Calculated properties

Calculations on orthorhombic SrAg2TiS4 in #23 with DFT-r2SCAN yield an average Bader charge of Ag of 0.40 e, an average Bader charge of Sr of 1.60 e, an average Bader charge of Ti of 1.80 e and an average Bader charge of S of -1.05 e. With r2SCAN+rVV10 with HSE06 band edges, we obtain for Pt-site Sm in Rb$_2$Pt$_3$S$_4$ in #69 (at (0.25, 0.25, 0) on a 8e lattice site) an E_ZPL (hole capture, initial charge 0) of 1.55 eV, a relaxation energy E_rel (hole capture, initial charge 0) of 0.17 eV, a luminescence band maximum for radiative capture of a hole by the defect with charge 0 of 1.38 eV and an emission FWHM at 300 K for hole capture in charge state 0 of 0.22 eV.